crystal & space group & theory & result \\
\hline
Zr4Al11Ge & Pmmm & r2SCAN & a-axis plasma energy 4.8 eV; ħω_p,b 4.7 eV; ω_p (E ∥ c) 3.2 eV \\
CaTaIr₂Al & I4̄m2 & r2SCAN & plasma frequency 3.7 eV; r.m.s. band velocity at the Fermi level 0.37 ×10⁶ m/s; logarithmic average phonon frequency ω_log 12 meV; coupling-weighted RMS phonon energy 17 meV; Eliashberg function moment 2∫ω α²F(ω) dω 150 meV²; phonon energy at which the cumulative electron-phonon coupling λ(ω) reaches half its total 12 meV \\
Zr₅CuBi₃ & P6₃/mcm & PBEsol + spin-orbit coupling & plasma frequency 2.7 eV; r.m.s. band velocity at the Fermi level 0.35 ×10⁶ m/s; logarithmic average phonon frequency ω_log 13 meV; coupling-weighted RMS phonon energy 16 meV; Eliashberg function moment 2∫ω α²F(ω) dω 77 meV²; phonon energy at which the cumulative electron-phonon coupling λ(ω) reaches half its total 14 meV \\
LaPtGe₂ & Cmcm & PBEsol + spin-orbit coupling & plasma frequency 4.0 eV; r.m.s. band velocity at the Fermi level 0.59 ×10⁶ m/s; electronic density of states N(E_F) for both spin directions 0.36 per eV per atom; electron-phonon coupling strength 0.51; transport EPC parameter 0.49; phonon energy at 50% of the integrated transport EPC strength λ_tr 9.6 meV \\
HfPdGa & P6̄2c & r2SCAN & plasma frequency 1.9 eV; r.m.s. band velocity at the Fermi level 0.25 ×10⁶ m/s; logarithmic average phonon frequency ω_log 9.1 meV; coupling-weighted RMS phonon energy 12 meV; Eliashberg function moment 2∫ω α²F(ω) dω 83 meV²; phonon energy at which the cumulative electron-phonon coupling λ(ω) reaches half its total 9.9 meV \\
WNiP & P6̄2m & PBEsol + spin-orbit coupling & a-axis plasma energy 2.6 eV; ω_p (E ∥ c) 2.6 eV \\